First-principles data

At the mBEEF level, rock-salt yttrium monosulphide shows a cell volume V of 169.2 Å³, a number of atoms in the cell of 8 and a volume per atom of 21.16 Å³.
At the PBEsol level, monoclinic Fe3Ge5Se2Te6 (Cm) shows a cell volume V of 712.8 Å³ and a number of formula units Z of 2.
At the r2SCAN level, Ta6GeBi (Pmma) shows a cell volume V (32 atoms) of 624.3 Å³.
At the PBEsol level, tetragonal Cs5ClBr4 (I4/m) shows a cell volume V of 906.7 Å³ and a number of formula units Z of 2.
According to r2SCAN+rVV10, PmYCl3 (C2/m) has a cell volume V (20 atoms) of 533.2 Å³.
According to PET-MAD-S 1.6 (machine-learned potential), trigonal ZrTaBSn (P3m1) has a cell volume V (16 atoms) of 283.0 Å³.
At the r2SCAN level, cubic Ga4AsSb3 (P-43m) shows a cell volume V of 218.1 Å³, a number of formula units Z of 1 and a volume per atom of 27.26 Å³.
According to MACE-MPA-0 (machine-learned potential), monoclinic CdAl4Sb2As2Se (Pm) has a cell volume V (Z = 2) of 539.1 Å³.
At the HSEsol level, tetragonal Cu3BSe4 (I-42m) shows a cell volume V (Z = 2) of 289.3 Å³.
At the MEAM (force field) level, orthorhombic VPd5 (Cmmm) shows a cell volume V of 174.7 Å³ and a number of atoms in the cell of 12.
At the MACE-MPA-0 (machine-learned potential) level, monoclinic HgZn3Te4 (Cm) shows a cell volume V of 504.3 Å³, a number of formula units Z of 2 and a volume per atom of 31.52 Å³.
At the r2SCAN+rVV10 level, orthorhombic GaPSe4 (P222) shows a cell volume V (12 atoms) of 336.7 Å³.
At the PBEsol level, RbPd2 (Fd-3m) shows a cell volume V of 488.6 Å³, a number of atoms in the cell of 24 and a volume per atom of 20.36 Å³.
According to PET-OMat-S (machine-learned potential), orthorhombic Mg2Cd2S3Se (Cmm2) has a cell volume V of 407.7 Å³ and a number of atoms in the cell of 16.
At the MACE-MPA-0 (machine-learned potential) level, rhombohedral PbSn4Te5 (R-3m) shows a cell volume V (hexagonal axes, Z = 3) of 998.8 Å³ and a volume per atom of 33.29 Å³.
According to HSE06, tetragonal Cs2HgSnSe4 (I-4) has a cell volume V of 594.7 Å³ and a number of formula units Z of 2.
At the PBEsol level, rhombohedral K3CuC4N4 (R3c) shows a cell volume V (hexagonal axes) of 1367 Å³, a number of atoms in the cell of 72 and a volume per atom of 18.98 Å³.
At the r2SCAN level, cubic Na3TaO4 (sodium orthotantalate) (I-43m) shows a cell volume V (64 atoms) of 771.2 Å³.
According to Stillinger-Weber (force field), rhombohedral HgCdSTe (R3m) has a cell volume V (hexagonal axes, 12 atoms) of 347.9 Å³.
At the r2SCAN+rVV10 level, orthorhombic RbCdBr3 (rubidium cadmium tribromide) (Pnma) shows a cell volume V of 614.8 Å³ and a number of atoms in the cell of 20.
According to EAM (force field), tetragonal Ni4Au5 (I4/mmm) has a cell volume V (18 atoms) of 260.9 Å³.
According to HSE06, tetragonal CaTi2Pt3 (P4/mmm) has a cell volume V of 106.3 Å³ and a number of formula units Z of 1.
At the PBEsol level, hexagonal GeO2 (germanium oxide) (P6_422) shows a cell volume V (9 atoms) of 150.5 Å³ and a volume per atom of 16.72 Å³.
According to r2SCAN+rVV10, tetragonal BaGe2F (P4/nmm) has a cell volume V (Z = 2) of 176.7 Å³.
At the MACE-MPA-0 (machine-learned potential) level, tetragonal TaW3 (P4/mmm) shows a cell volume V (4 atoms) of 66.12 Å³ and a volume per atom of 16.53 Å³.
At the r2SCAN+D4 level, rhombohedral Bi10Se3 (R-3m) shows a cell volume V (hexagonal axes) of 1294 Å³ and a number of atoms in the cell of 39.
According to r2SCAN+U, trigonal NaMgFeF6 (P321) has a cell volume V (27 atoms) of 328.6 Å³.
According to MACE-MPA-0 (machine-learned potential), rhombohedral Al4WC5 (R-3m) has a cell volume V (hexagonal axes, 30 atoms) of 300.7 Å³.
According to r2SCAN, orthorhombic InNbBr5 (Imma) has a cell volume V (Z = 4) of 1082 Å³.
At the PBEsol level, orthorhombic TiWMoCo (Imm2) shows a cell volume V of 114.1 Å³ and a number of atoms in the cell of 8.
At the HSE06 level, ZrTiSb (P4/nmm) shows a cell volume V (Z = 2) of 121.7 Å³.
At the r2SCAN level, rhombohedral Sr2Ni5Cu12 (R-3m) shows a cell volume V (hexagonal axes) of 776.3 Å³, a number of atoms in the cell of 57 and a volume per atom of 13.62 Å³.